Calculated properties

When Li2Nb4O11 (C2/c, monoclinic) is calculated with r²SCAN, the depth of the hole polaron level is 1.86 eV, the self-trapping energy E_ST of a hole is 0.62 eV and the O-site self-trapped hole (STH) level above the valence band edge is 1.86 eV.

We ran r2SCAN+rVV10 on AgAlP2S6 (C2, monoclinic) and found that its depth of the hole polaron level is 0.31 eV and its self-trapping energy E_ST of a hole is 0.01 eV.

When HfW2O8 (C2/c, monoclinic) is calculated with r²SCAN, the depth of the hole polaron level is 1.98 eV and the self-trapping energy E_ST of a hole is 0.65 eV.

When Bi3O2S3 (I4/mmm, tetragonal) is calculated with r2SCAN+rVV10, the depth of the hole polaron level is 0.25 eV and the self-trapping energy E_ST of a hole is 0.021 eV.